First-principles data

the Bethe-Salpeter equation for an X-ray absorption spectrum (on r2SCAN's bands) run on AgAlSnS4 (Imma) finished: BSE absorption cross-section at the first S K-edge peak = 0.21 Mb